First-principles data

Ag4SnSb in P4/mmm, tetragonal, biaxial ε∥ = +1.5%, (110) plane | PBEsol | lowest optical-branch frequency at the BZ center (negative for an imaginary mode): 40.42 cm-1